Simulation summary

Q: What does DFT (r2SCAN) give for rhombohedral strontium zinc oxide (SrZnO2) [R-3m]?
A: The F_vib including zero-point energy at 50 K is 51 meV/atom, the F_vib including zero-point energy at 100 K is 48 meV/atom, the F_vib including zero-point energy at 200 K is 32 meV/atom, the F_vib including zero-point energy at 298 K is 8 meV/atom, the F_vib including zero-point energy at 600 K is -105 meV/atom and the F_vib including zero-point energy at 1000 K is -313 meV/atom.

Q: What does DFT (r2SCAN) give for tetragonal barium praseodymium indium oxide (BaPr2In2O7) [P42/mnm]?
A: The F_vib including zero-point energy at 50 K is 51 meV/atom, the F_vib including zero-point energy at 100 K is 48 meV/atom, the F_vib including zero-point energy at 200 K is 35 meV/atom, the F_vib including zero-point energy at 298 K is 13 meV/atom, the F_vib including zero-point energy at 600 K is -93 meV/atom and the F_vib including zero-point energy at 1000 K is -291 meV/atom.

Task: estimate the r²SCAN+U result for rhombohedral CaNi3(CO3)4 [R32].
Answer: F_vib including zero-point energy at 50 K 106 meV/atom, F_vib including zero-point energy at 100 K 105 meV/atom, F_vib including zero-point energy at 200 K 97 meV/atom, F_vib including zero-point energy at 298 K 84 meV/atom, F_vib including zero-point energy at 600 K 14 meV/atom and F_vib including zero-point energy at 1000 K -127 meV/atom

Task: estimate the DFT (r2SCAN) result for hexagonal lithium arsenide (Li3As) [P63/mmc].
Answer: F_vib including zero-point energy at 50 K 50 meV/atom, F_vib including zero-point energy at 100 K 48 meV/atom, F_vib including zero-point energy at 200 K 37 meV/atom, F_vib including zero-point energy at 298 K 16 meV/atom, F_vib including zero-point energy at 600 K -85 meV/atom and F_vib including zero-point energy at 1000 K -278 meV/atom

Q: What does DFT (r2SCAN) give for YAl2Ge2 [P-3m1]?
A: The F_vib including zero-point energy at 50 K is 35 meV/atom, the F_vib including zero-point energy at 100 K is 32 meV/atom, the F_vib including zero-point energy at 200 K is 16 meV/atom, the F_vib including zero-point energy at 298 K is -11 meV/atom, the F_vib including zero-point energy at 600 K is -136 meV/atom and the F_vib including zero-point energy at 1000 K is -361 meV/atom.

Task: estimate the DFT (r2SCAN) result for sperrylite (platinum diarsenide).
Answer: F_vib including zero-point energy at 50 K 36 meV/atom, F_vib including zero-point energy at 100 K 33 meV/atom, F_vib including zero-point energy at 200 K 18 meV/atom, F_vib including zero-point energy at 298 K -8 meV/atom, F_vib including zero-point energy at 600 K -129 meV/atom and F_vib including zero-point energy at 1000 K -349 meV/atom

Task: estimate the r²SCAN+U result for Sr2FeAlO6 [P4/mmm].
Answer: F_vib including zero-point energy at 50 K 59 meV/atom, F_vib including zero-point energy at 100 K 58 meV/atom, F_vib including zero-point energy at 200 K 49 meV/atom, F_vib including zero-point energy at 298 K 33 meV/atom, F_vib including zero-point energy at 600 K -56 meV/atom and F_vib including zero-point energy at 1000 K -230 meV/atom

Q: What does DFT (r2SCAN) give for rhombohedral sodium ruthenium hydride (Na4RuH6) [R-3c]?
A: The F_vib including zero-point energy at 50 K is 114 meV/atom, the F_vib including zero-point energy at 100 K is 112 meV/atom, the F_vib including zero-point energy at 200 K is 103 meV/atom, the F_vib including zero-point energy at 298 K is 88 meV/atom, the F_vib including zero-point energy at 600 K is 14 meV/atom and the F_vib including zero-point energy at 1000 K is -131 meV/atom.

Q: What does r²SCAN+rVV10 give for tetragonal tin(IV) fluoride (SnF4) [I4/mmm]?
A: The F_vib including zero-point energy at 50 K is 54 meV/atom, the F_vib including zero-point energy at 100 K is 52 meV/atom, the F_vib including zero-point energy at 200 K is 39 meV/atom, the F_vib including zero-point energy at 298 K is 17 meV/atom, the F_vib including zero-point energy at 600 K is -87 meV/atom and the F_vib including zero-point energy at 1000 K is -282 meV/atom.

Task: estimate the r²SCAN+U result for trigonal barium chromium niobium oxide (Ba3CrNb2O9) [P-3m1].
Answer: F_vib including zero-point energy at 50 K 57 meV/atom, F_vib including zero-point energy at 100 K 56 meV/atom, F_vib including zero-point energy at 200 K 46 meV/atom, F_vib including zero-point energy at 298 K 27 meV/atom, F_vib including zero-point energy at 600 K -66 meV/atom and F_vib including zero-point energy at 1000 K -247 meV/atom

Q: What does r²SCAN+rVV10 give for orthorhombic HoSI [Pmmn]?
A: The F_vib including zero-point energy at 50 K is 25 meV/atom, the F_vib including zero-point energy at 100 K is 18 meV/atom, the F_vib including zero-point energy at 200 K is -8 meV/atom, the F_vib including zero-point energy at 298 K is -46 meV/atom, the F_vib including zero-point energy at 600 K is -203 meV/atom and the F_vib including zero-point energy at 1000 K is -472 meV/atom.

Q: What does DFT (r2SCAN) give for trigonal Pd2In3 intermetallic [P-3m1]?
A: The F_vib including zero-point energy at 50 K is 20 meV/atom, the F_vib including zero-point energy at 100 K is 14 meV/atom, the F_vib including zero-point energy at 200 K is -12 meV/atom, the F_vib including zero-point energy at 298 K is -50 meV/atom, the F_vib including zero-point energy at 600 K is -211 meV/atom and the F_vib including zero-point energy at 1000 K is -484 meV/atom.